Calculated properties

Calculations on trigonal Nb<sub>10</sub>Si<sub>6</sub>C in P-31m, no. 162 with DFT-r2SCAN yield a critical temperature T<sub>c</sub> (Coulomb pseudopotential μ* = 0.10) of 2.4 K and a critical temperature T<sub>c</sub> (Coulomb pseudopotential μ* = 0.16) of 0.63 K.
With DFT-r2SCAN, we obtain for tetragonal CaZn<sub>4</sub> in I4/mmm, no. 139 a critical temperature T<sub>c</sub> (Coulomb pseudopotential μ* = 0.10) of 2.0 K and a critical temperature T<sub>c</sub> (Coulomb pseudopotential μ* = 0.16) of 0.78 K.
Calculations on B2 YTl with PBEsol with spin–orbit coupling yield a critical temperature T<sub>c</sub> (Coulomb pseudopotential μ* = 0.10) of 0.00 K and a critical temperature T<sub>c</sub> (Coulomb pseudopotential μ* = 0.16) of 0.00 K.
Calculations on monoclinic Ni<sub>5</sub>Ge<sub>3</sub> in C2/c, no. 15 with DFT-PBEsol yield a critical temperature T<sub>c</sub> (Coulomb pseudopotential μ* = 0.10) of 0.28 K and a critical temperature T<sub>c</sub> (Coulomb pseudopotential μ* = 0.16) of 0.00 K.
With DFT-r2SCAN, we obtain for L12 LaPb3 in Pm-3m a critical temperature T<sub>c</sub> (Coulomb pseudopotential μ* = 0.10) of 4.6 K and a critical temperature T<sub>c</sub> (Coulomb pseudopotential μ* = 0.16) of 2.9 K.
Calculations on tetragonal La<sub>2</sub>Pd<sub>2</sub>Ag in P4/mbm, no. 127 with DFT-r2SCAN yield a critical temperature T<sub>c</sub> (Coulomb pseudopotential μ* = 0.10) of 2.0 K and a critical temperature T<sub>c</sub> (Coulomb pseudopotential μ* = 0.16) of 0.86 K.